Calculated properties

- Sn5Si3 in P-43m: GFN1-xTB (tight binding) unit cell volume 231.5 Å³, number of formula units Z 1
- MnAu2Sn in Fm-3m: DFT-PBEsol volume of the unit cell (16 atoms) 286.9 Å³
- FeAg2 in Pnma: EAM (force field) unit cell volume (Z = 4) 187.1 Å³
- aluminum tetraoxycarbide (Al4CO4) in Cmc21: LAK unit cell volume 448.5 Å³, number of atoms in the cell 36, volume per atom 12.46 Å³
- Sc2Ru3Co in R-3m: PET-OMat-S (machine-learned potential) unit cell volume (hexagonal axes, 18 atoms) 281.9 Å³
- Pb2TaO4 in I4/mmm: MACE-MPA-0 (machine-learned potential) unit-cell volume 222.8 Å³, number of formula units Z 2
- MgMnAs2 in R3m: PET-OMat-S (machine-learned potential) volume of the unit cell (hexagonal axes, 12 atoms) 288.4 Å³
- CdIn4As4Te in P-3m1: r2SCAN+rVV10 unit cell volume (Z = 2) 582.4 Å³
- hafnium pentatelluride (HfTe5) in Cmcm: optB86b-vdW volume of the unit cell 797.3 Å³, number of formula units Z 4
- distrontium iridium tetroxide (Sr2IrO4) in I4/mmm: DFT-r2SCAN unit cell volume 193.9 Å³, number of atoms in the cell 14, volume per atom 13.85 Å³
- Cs2Na3Sc15In12Te32 in R-3m: r2SCAN+rVV10 volume of the conventional unit cell (hexagonal axes, 192 atoms) 5894 Å³, volume per atom 30.70 Å³
- cristobalite-type boron phosphate: DFT-PBEsol volume of the conventional unit cell (12 atoms) 127.8 Å³
- strontium stannate (SrSnO3) in P4/mbm: MACE-MPA-0 (machine-learned potential) unit cell volume 137.2 Å³, number of formula units Z 2, volume per atom 13.72 Å³
- ceria (CeO2): CHGNet 0.3.0+D3(BJ) (machine-learned potential) cell volume V (Z = 4) 160.6 Å³, volume per atom 13.38 Å³
- Cs3KI4 in Cmmm: r2SCAN+rVV10 volume of the unit cell (16 atoms) 850.7 Å³, volume per atom 53.17 Å³
- ScCu2GaO4 in P2/m: vdW-DF-C09 unit cell volume (8 atoms) 95.13 Å³
- TaSiC2 in R3m: DFT-PBEsol unit cell volume (hexagonal axes, Z = 3) 146.0 Å³
- BaMg3Ge2 in C2/m: DFT-r2SCAN unit cell volume 884.2 Å³, number of atoms in the cell 36, volume per atom 24.56 Å³
- LiAgHgSnS3Te in P1: SOGGA11-X unit-cell volume (8 atoms) 211.9 Å³
- gold(III) oxide (Au2O3) in Fdd2: SevenNet-l3i5 (machine-learned potential) volume of the unit cell (Z = 8) 562.2 Å³
- Au2CdSiSe4 in I-42m: DFT-PBEsol conventional cell volume (Z = 2) 396.4 Å³
- MgZnO2 in P-4m2: PET-MAD-S 1.6+D3(BJ) (machine-learned potential) cell volume 46.73 Å³, number of atoms in the cell 4, volume per atom 11.68 Å³
- Cs2ClF in P4/mmm: SevenNet-l3i5+D3(BJ) (machine-learned potential) volume of the unit cell 143.4 Å³, number of formula units Z 1
- potassium hexabromoosmate (K2OsBr6) in C2/m: PET-OMat-S (machine-learned potential) unit cell volume (Z = 2) 591.8 Å³, volume per atom 32.88 Å³
- Pb2CdCl6 in Pnnm: r2SCAN+rVV10 unit cell volume 541.4 Å³, number of atoms in the cell 18
- orthorhombic CsSnBr3 in Pnma: DFT-r2SCAN cell volume (20 atoms) 747.2 Å³
- SrZnNF in P4/nmm: PET-MAD-S 1.6 (machine-learned potential) volume of the unit cell 114.0 Å³, number of formula units Z 2
- NaTiNBr in R3m: DFT-PBEsol unit cell volume (hexagonal axes, Z = 3) 189.8 Å³, volume per atom 15.81 Å³
- LiAgAuTaTe4 in P222: PET-OMAD-S (machine-learned potential) conventional cell volume (Z = 1) 254.5 Å³
- C16H12O5Zn in P2/c: r2SCAN+rVV10 unit cell volume 653.5 Å³, number of atoms in the cell 68, volume per atom 9.610 Å³
- HfTa11C6 in P31m: DFT-r2SCAN unit-cell volume (18 atoms) 251.5 Å³
- Tl(SO4)(OH) in P1: DFT-r2SCAN volume of the unit cell 197.9 Å³, number of formula units Z 2